Calculated properties

crystal  symmetry  case  theory  remark  orientationally averaged effective hole mass (harmonic average) [m_e]
orthorhombic Ag<sub>2</sub>RaS<sub>4</sub>Si  I222  fixed RaAg<sub>2</sub>SiSe<sub>4</sub> cell  mBEEF  -  0.592
Cu4CdHgBr8  Amm2  -  GFN1-xTB (tight binding)  doubtful  3.616